First-principles data

Q: What does r2SCAN meta-GGA give for ScAgZn4 [No. 191]?
A: The interband ε2 (3 eV) is 13 and the interband ε2 (5 eV) is 6.0.

Q: What does r2SCAN meta-GGA give for Mg3ScN3 [No. 166]?
A: The calculated band gap is 0.53 eV.